{"compound": "trigonal Ba2Au intermetallic", "space_group": "P-3m1", "method": "r2SCAN+SOC", "volume of the unit cell [Å³]": 151.3, "number of formula units Z": 1}
{"compound": "trigonal TaCoTi intermetallic", "space_group": "P3m1", "method": "EAM (force field)", "cell volume (Z = 1) [Å³]": 46.66}
{"compound": "monoclinic La3NOSeS", "space_group": "Cm", "method": "DFT (PBEsol)", "unit-cell volume (Z = 4) [Å³]": 636.3, "volume per atom [Å³]": 22.72}
{"compound": "monoclinic Zr3Au2Zn4 intermetallic", "space_group": "C2/m", "method": "PET-OMat-S (machine-learned potential)", "unit cell volume (18 atoms) [Å³]": 318.0}
{"compound": "monoclinic lithium silver bismuth oxide (Li2AgBiO4)", "space_group": "P2/m", "method": "r2SCAN meta-GGA", "unit-cell volume (8 atoms) [Å³]": 105.3}
{"compound": "rhombohedral potassium niobium oxide", "method": "r2SCAN meta-GGA", "conventional cell volume (hexagonal axes, Z = 3) [Å³]": 195.2}
{"compound": "hexagonal SiGe", "space_group": "P6_3/mmc", "method": "PET-OMAD-S (machine-learned potential)", "conventional cell volume (4 atoms) [Å³]": 70.34, "volume per atom [Å³]": 17.59}
{"compound": "tetragonal rubidium cadmium fluoride (Rb4Cd3F10)", "space_group": "I4/mmm", "method": "r2SCAN meta-GGA", "unit cell volume [Å³]": 613.7, "number of atoms in the cell": 34, "volume per atom [Å³]": 18.05}
{"compound": "orthorhombic Li4TeSeO8", "space_group": "Amm2", "method": "SevenNet-0 (machine-learned potential)", "cell volume V [Å³]": 335.5, "number of atoms in the cell": 28}
{"compound": "monoclinic RuSbTe", "space_group": "P2_1", "method": "r2SCAN meta-GGA", "volume of the unit cell [Å³]": 268.4, "number of atoms in the cell": 12}
{"compound": "orthorhombic vanadium boride (VB4)", "space_group": "Immm", "method": "PET-OMat-S (machine-learned potential)", "unit-cell volume (10 atoms) [Å³]": 78.91}
{"compound": "hcp Cd", "space_group": "P63/mmc", "method": "CHGNet 0.3.0 (machine-learned potential)", "remark": "doubtful: it relaxed to a cell whose proportions differ from the given one's by over 8%", "unit-cell volume (2 atoms) [Å³]": 45.27}
{"compound": "monoclinic Pd3HgCd3Sn intermetallic", "space_group": "Pm", "method": "DFT (PBE)", "cell volume V (8 atoms) [Å³]": 153.1}
{"compound": "rhombohedral copper gallium oxide (CuGaO2)", "space_group": "R3m", "method": "SevenNet-0 (machine-learned potential)", "unit cell volume (hexagonal axes) [Å³]": 147.6, "number of atoms in the cell": 12}
{"compound": "monoclinic indium gallium phosphide (In2GaP3)", "space_group": "Cc", "method": "DFT (PBE)", "unit-cell volume (Z = 4) [Å³]": 586.3}
{"compound": "tetragonal La2W4Pb2SiGeC2", "space_group": "I4mm", "method": "r2SCAN meta-GGA", "unit cell volume [Å³]": 446.5, "number of formula units Z": 2}
{"compound": "orthorhombic strontium calcium tin oxide (SrCa3Sn2O8)", "space_group": "Amm2", "method": "rigid-ion Morse (force field)", "unit cell volume [Å³]": 393.0, "number of atoms in the cell": 28}
{"compound": "hexagonal aluminum tantalum nitride (AlTa3N4)", "space_group": "P6_3/mmc", "method": "r2SCAN meta-GGA", "unit cell volume (16 atoms) [Å³]": 161.4}
{"compound": "rhombohedral Nb3V3Ir2 intermetallic", "space_group": "R32", "method": "r2SCAN meta-GGA", "conventional cell volume (hexagonal axes, Z = 3) [Å³]": 367.4, "volume per atom [Å³]": 15.31}
{"compound": "trigonal Co4Pt3Ni3 intermetallic", "space_group": "P3m1", "method": "PET-OMat-S (machine-learned potential)", "unit cell volume [Å³]": 126.4, "number of formula units Z": 1}
{"compound": "trigonal hafnium tin sulfide (HfSnS4)", "space_group": "P-3m1", "method": "r2SCAN+D3(BJ)", "conventional cell volume (Z = 1) [Å³]": 135.4}
{"compound": "tetragonal TaVPt2 intermetallic", "space_group": "P4/mmm", "method": "DFT (PBEsol)", "unit cell volume (Z = 1) [Å³]": 59.33}
{"compound": "triclinic Ca7MgMn15BeP16", "space_group": "P1", "method": "r2SCAN meta-GGA", "unit cell volume (40 atoms) [Å³]": 760.0, "volume per atom [Å³]": 19.00}
{"compound": "tetragonal KZnBi intermetallic", "space_group": "P4/nmm", "method": "DFT (PBEsol)", "cell volume V (Z = 2) [Å³]": 179.7}
{"compound": "trigonal BaMgAg2In2 intermetallic", "space_group": "P-3m1", "method": "r2SCAN meta-GGA", "unit-cell volume (Z = 1) [Å³]": 159.8}
{"compound": "Y2PCl3", "space_group": "P4/mmm", "method": "DFT (PBE)", "cell volume (6 atoms) [Å³]": 163.5, "volume per atom [Å³]": 27.25}
{"compound": "Heusler Co2FeGe", "method": "vdW-DF-cx", "cell volume V (16 atoms) [Å³]": 181.8}
{"compound": "tetragonal Ta2CuNiAl8 intermetallic", "space_group": "P4/mmm", "method": "EAM (force field)", "unit cell volume (Z = 1) [Å³]": 248.8}
{"compound": "monoclinic Sb2SeTe2", "space_group": "P2/m", "method": "HSE06+D3(BJ)", "unit-cell volume [Å³]": 287.4, "number of atoms in the cell": 10, "volume per atom [Å³]": 28.74}
{"compound": "monoclinic Ag2HgPbSTe3", "space_group": "Cm", "method": "DFT-LDA", "unit-cell volume [Å³]": 486.1, "number of atoms in the cell": 16}
{"compound": "MoCd6", "space_group": "Fm-3m", "method": "MACE-MPA-0 (machine-learned potential)", "volume of the conventional unit cell (Z = 4) [Å³]": 613.0}
{"compound": "monoclinic NaAsS2", "space_group": "P2_1/c", "method": "r2SCAN+rVV10", "volume of the conventional unit cell (Z = 4) [Å³]": 363.5}